Computed values

Crystal; Symmetry; System; Method; Result
Zr3PtPdNiSi3; P-62m; -; MACE-MPA-0 (machine-learned potential); compression modulus 162 GPa
CuSnBi; P63mc; at 2 GPa; r2SCAN-L; average DOS within approximately ±0.2 eV of the Fermi level 0.418 states/eV per atom